Computed values

orthorhombic Sc₁₁Rh₄Al₉ in Cmmm by r2SCAN meta-GGA => minimum over directions of the r2SCAN phonon-limited resistivity ρ at 300 K 23.95 μΩ cm